| Compound | System | Functional | Theoretical bandgap [eV] | experiment |
|---|---|---|---|---|
| beta-diarsenic tritelluride | under biaxial strain of +2.25% in the (0001) plane | rev-vdW-DF2 | 0.00 | unstrained As2Te3 (amorphous): optical gap = 0.82 eV (298 K, Tauc gap) |